DFT results

[r2SCAN+rVV10] hexahydroborite (Ca[B(OH)4]2·2H2O): cell volume = 389.0 Å³, number of atoms in the cell = 50
[r2SCAN+rVV10] BaRh2Sb2 (space group P4/nmm): cell volume (10 atoms) = 228.9 Å³, volume per atom = 22.89 Å³